Computed values

Y2Cr3Sn5 (space group P4/mmm) by r²SCAN => volume 23.0 Å^3/atom
(110) Cu2C3S3 surface (space group P-1), terminated by a half layer of Cu, with S beneath by r²SCAN => average surface stress (fxx + fyy)/2 (positive in tension) 0.7 N/m
Zr2Zn2Sn (space group Cmmm) by r²SCAN => ρλ figure of merit along the worst transport axis 26.2 ×10⁻¹⁶ Ω m²
LaAl3(BO3)4 (space group R32) by r²SCAN => energy offset between the first and second valence bands 0.25 eV
EuMgSi (space group Pnma), neutral Eu vacancy, Eu-rich by r²SCAN => energy of formation with atoms fixed at their unrelaxed positions 2.86 eV, change in net magnetic moment -8.9 Bohr magnetons
cubic RuAl(100)/tetragonal CaO2(001) contact by r²SCAN+rVV10 with HSE06 band edges (remark: this method failed a lab check: a barrier's change between two metals on one substrate) => barrier height ΦBn 3.79 eV, barrier height ΦBp 1.32 eV
Ta9Nb2 (space group C2/m) by r²SCAN => PDOS(EF) of tantalum 5d orbitals per eV per atom of Ta 1.06, PDOS(EF) of niobium 4d orbitals per eV per atom of Nb 1.05
Ba2Mg3AlGe4 (space group P-4m2) by r²SCAN => average partial charge on barium by Bader partitioning 1.21 e, average partial charge on magnesium by Bader partitioning 1.51 e, average partial charge on aluminum by Bader partitioning 1.08 e, average partial charge on germanium by Bader partitioning -2.01 e
C19H14F2O5 (space group P-1) by r²SCAN+rVV10 => electron density-of-states effective mass 10 m_e, 300 K effective density of conduction-band states NC 8.4e+20 cm^-3, energy separation between the two lowest conduction bands 0.00 eV, mh* (DOS) 19 m_e, Nv at 300 K 2e+21 cm^-3, energy offset between the first and second valence bands 0.04 eV
Pt in place of Sc at the interface of Sc3Si5(11-20) on Si(001), 1.12×10¹⁴ per cm² by r²SCAN (remark: another sort of site lies lower; an idealized interface; this method failed its lab check) => energy difference ΔE for Si-site substitution in bulk-like Si, measured from the main interface site 1.65 eV, energy change on moving the impurity from the main interface site to the Si site in the first atomic layer of Sc3Si5 -0.74 eV, energy for Sc-site substitution in the second Sc3Si5 atomic layer with respect to the main interfacial site 0.90 eV, substitutional site energy on the Sc site at the interface, relative to the main interface site 0.00 eV, energy for Sc-site substitution in the Sc3Si5 interior with respect to the main interfacial site 0.91 eV, energy for Si-site substitution in the Sc3Si5 interior with respect to the main interfacial site -0.71 eV
Y2AlInO6 (space group Cm) by r²SCAN+D3(BJ)-ATM (remark: doubtful: it includes the strain energy of another functional's geometry) => mixing enthalpy with respect to P63cm YInO3 and P63cm YAlO3 -4.881 meV per atom
Ba2LaRuO6 (space group R-3), uniaxial strain ε = +2% along [0001] by PET-OMat-S+D3(BJ) (machine-learned potential) (remark: not the ground state) => frequency of the lowest Γ-point optical mode (negative values denote imaginary frequencies) -46.83 cm⁻¹
Pb0.238Ti0.762O2 (space group P42/mnm), randomly mixed alloy by r²SCAN => volume 11.3 Å^3/atom
amorphous La0.39Ti0.37Si0.24Ox by r²SCAN+rVV10 (remark: a learned potential made the glass; this method failed its lab check; its conductivities tend to be low) => vibrational thermal conductivity at 600 K in the Allen–Feldman model 0.867 W/m-K
Y4CoCr3O12 (space group P-1), 600 K by r²SCAN+U => phononic part of the thermal conductivity 4.8 W/m-K, isotopically pure κph 4.8 W/m-K, κ_lat (grain size 100 nm) 3.6 W/m-K, lattice thermal diffusivity 1.3 mm²/s, heat capacity at constant volume (Cv) 3.55 MJ/(m³ K), anharmonic linewidth/frequency (heat-capacity-weighted, %) 2.9
Ni20Al3B6 (space group Fm-3m) by r²SCAN => modulus of rigidity 99.3 GPa, tensile modulus 262 GPa, Poisson's ratio 0.32, crystal density 7.84 g/cm³, K 239 GPa, A^U 0.02
amorphous Si–As–Te–S (10 at.% Si, 5 at.% As, 50 at.% Te and 35 at.% S) by r²SCAN+rVV10 (remark: a learned potential made the glass; the alloy has partly unmixed; this method failed its lab check; its conductivities tend to be low) => vibrational thermal conductivity at 600 K in the Allen–Feldman model 0.139 W/m-K
(10-10) InNiF6 surface (space group R-3), d_slab = 7.3 Å by GGA-PBEsol => γ_surf 0.66 J/m²
Zr2AuIn (space group Pmmm) by r²SCAN => first-neighbor distance r(Zr–Zr) 2.93 Å, shortest Zr–Au bond length 3.03 Å, shortest Au–In bond length 3.06 Å
Pt6InSn (space group P4/mmm) by r²SCAN => R at λ = 450 nm 60 %, R at λ = 550 nm 66 %, R at λ = 633 nm 64 %, R at λ = 650 nm 64 %
Zr3Pd4 (space group R-3) by r²SCAN => shortest Zr–Pd bond length 2.70 Å, first-neighbor distance r(Pd–Pd) 2.77 Å
Co–Y–Al–B glass (68 at.% Co, 19 at.% Y, 7 at.% Al and 6 at.% B) by r²SCAN (remark: a learned potential made the glass) => mass per unit volume 6.882 g/cm³, ΔEf -0.035 eV per atom
BaPd2S4 (space group P21/m), Se on S's site, site 2e at 0.8 0.25 0.51, in the growth that favours it most by r²SCAN with HSE06 band edges => formation energy with the Fermi level at midgap -0.05 eV
Sc4ZrRu5 (space group P4/mmm), (110) surface, 9.0 Å film by r²SCAN+SOC => D(E) averaged from about 0.2 eV below to about 0.2 eV above EF 0.885 states/eV per atom